Simulation summary

Q: What does optB88-vdW give for NiCoS2 (P-4m2) (+1.5% uniaxial strain along [100])?
A: The density of states N(E) averaged over approximately EF ± 0.4 eV is 1.039 states/eV per atom and the largest on-site spin moment is 1.240 Bohr magnetons.

Task: estimate the SCAN result for RhCaAs (P2_13) (at a pressure of 4 GPa).
Answer: density of states N(E) averaged over approximately EF ± 0.4 eV 0.299 states/eV per atom